{"formula": "CaCu3O4", "sg": "Cmmm", "xc": "r2SCAN meta-GGA", "maximum first-shell O–neighbour separation r_max [angstrom]": 1.933}